DFT results

ordered CdSe0.375S0.125Te0.5 (Pm, no. 6) was studied in MS1 (remark: doubtful: it includes the strain energy of another functional's geometry), where its ΔE_mix vs. R3m Cd2SeTe and R3m Cd2STe equals 0.675 meV atom⁻¹.